First-principles data

Crystal; Space group; Method; Remark; Result
YAcF6; Pmn21; r²SCAN+rVV10; -; cell volume (Z = 2) 217.4 Å³
anti-Ruddlesden-Popper Ca4Sb2O; -; MACE-MPA-0 (machine-learned potential); -; volume of the unit cell (Z = 2) 368.7 Å³
RbY2TlS4; P-6m2; r2SCAN; -; "volume of the unit cell 214.1 Å³; number of atoms in the cell 8"
PbS; P63/mmc; r²SCAN+rVV10; -; "unit-cell volume 106.1 Å³; number of atoms in the cell 4"
rutile niobium dioxide; -; LDA+U; -; "unit cell volume 70.46 Å³; number of atoms in the cell 6"
K2PtC2; P-3m1; SCAN; -; "unit cell volume 117.8 Å³; number of formula units Z 1"
TiPtSi2; Pmmm; PET-OMat-S (machine-learned potential); doubtful: it relaxed to a cell whose proportions differ from the given one's by over 8%; "cell volume V (4 atoms) 57.35 Å³; volume per atom 14.34 Å³"
lithium tungsten oxide; C2/c; r2SCAN; -; volume of the conventional unit cell (28 atoms) 393.7 Å³
Cd2ZnSe3; Imm2; r2SCAN; -; "conventional cell volume 319.7 Å³; number of atoms in the cell 12"
CrRu4; I4/m; MACE-MPA-0 (machine-learned potential); -; "conventional cell volume 137.2 Å³; number of atoms in the cell 10"
Tl2PbRh2O6; C2/m; r2SCAN; -; "cell volume 340.6 Å³; number of formula units Z 2"
V2ZnPd5; I4/mmm; PBEsol; -; "volume of the unit cell 226.4 Å³; number of formula units Z 2"
Ca2MnRh3Ge4; P-4m2; r2SCAN; -; "unit cell volume 180.7 Å³; number of formula units Z 1"
AgNi4Sn; F-43m; PBEsol; -; "unit-cell volume 310.8 Å³; number of atoms in the cell 24"
Sc2FeIn; P4/mmm; OFR2; -; cell volume V (Z = 1) 72.92 Å³
TiSnS3Se; Cm; rVV10; -; "unit cell volume 274.7 Å³; number of formula units Z 2"